Simulation summary

Crystal & Space group & System & Functional & Result \\
\hline
intermetallic YZn$_{3}$ & - & (001) thin film, around 10 Å in thickness & TM & density of states within about 0.2 eV of the Fermi energy 0.664 states/eV per atom \\
CsTlCu$_{2}$Cl$_{4}$ (cesium thallium copper chloride) & I222, no. 23 & (010) slab, 11.9 Å thin film & r2SCAN & theoretical minimum direct band gap 3.102 eV \\